According to r2SCAN, BiCdF6 [P-31c] has a principal component of the electric field gradient at the bismuth site of -5.66 ×10²¹ V/m², an EFG asymmetry parameter η at the Bi site of 0.02, a magnitude of e²qQ/h at the Bi site of 57.8 MHz, a maximum bismuth nuclear quadrupole resonance (NQR) frequency of 9.63 MHz, a principal component of the electric field gradient at the cadmium site of -3.62 ×10²¹ V/m² and an EFG asymmetry parameter η at the Cd site of 0.03.
According to r2SCAN+rVV10, the cesium thallium zirconium bromide CsTl2ZrBr8 [P2/m] has a principal component of the electric field gradient at the zirconium site of 1.88 ×10²¹ V/m², an EFG asymmetry parameter η at the Zr site of 0.73, a magnitude of e²qQ/h at the Zr site of 8.00 MHz and a maximum zirconium nuclear quadrupole resonance (NQR) frequency of 2.21 MHz.
At the r2SCAN level, Ra2GdSbO6 [Fm-3m] shows a principal component of the electric field gradient at the radium site of 0.00 ×10²¹ V/m², a principal component of the electric field gradient at the gadolinium site of 0.00 ×10²¹ V/m², a principal component of the electric field gradient at the antimony site of 0.00 ×10²¹ V/m², a principal component of the electric field gradient at the oxygen site of 7.16 ×10²¹ V/m², an EFG asymmetry parameter η at the O site of 0.00 and a magnitude of e²qQ/h at the O site of 4.43 MHz.
According to r2SCAN, V2CSb [R-3m] has a principal component of the electric field gradient at the vanadium site of 0.30 ×10²¹ V/m², an EFG asymmetry parameter η at the V site of 0.00, a magnitude of e²qQ/h at the V site of 0.375 MHz, a maximum vanadium nuclear quadrupole resonance (NQR) frequency of 0.080 MHz, a principal component of the electric field gradient at the carbon site of 0.19 ×10²¹ V/m² and an EFG asymmetry parameter η at the C site of 0.00.
At the r2SCAN+U level, FeSe2O5 [Pbcn] shows a principal component of the electric field gradient at the iron site of 18.9 ×10²¹ V/m², an EFG asymmetry parameter η at the Fe site of 0.64, a principal component of the electric field gradient at the selenium site of -36.8 ×10²¹ V/m² and an EFG asymmetry parameter η at the Se site of 0.49.
According to r2SCAN, the yttrium hafnium silicide YHfSi [P4/nmm] has a principal component of the electric field gradient at the yttrium site of -5.13 ×10²¹ V/m², an EFG asymmetry parameter η at the Y site of 0.00, a principal component of the electric field gradient at the silicon site of 0.05 ×10²¹ V/m² and an EFG asymmetry parameter η at the Si site of 0.00.
At the r2SCAN level, the barium calcium bismuth oxide Ba3CaBi2O9 [P-3m1] shows a principal component of the electric field gradient at the calcium site of -0.66 ×10²¹ V/m², an EFG asymmetry parameter η at the Ca site of 0.00, a magnitude of e²qQ/h at the Ca site of 0.655 MHz, a maximum calcium nuclear quadrupole resonance (NQR) frequency of 0.140 MHz, a principal component of the electric field gradient at the bismuth site of 12.7 ×10²¹ V/m² and an EFG asymmetry parameter η at the Bi site of 0.00.
At the r2SCAN level, Y3Mg3IrPdCu [P-6] shows a principal component of the electric field gradient at the yttrium site of 4.49 ×10²¹ V/m², an EFG asymmetry parameter η at the Y site of 0.60, a principal component of the electric field gradient at the magnesium site of -0.55 ×10²¹ V/m², an EFG asymmetry parameter η at the Mg site of 0.43, a magnitude of e²qQ/h at the Mg site of 2.65 MHz and a maximum magnesium nuclear quadrupole resonance (NQR) frequency of 0.767 MHz.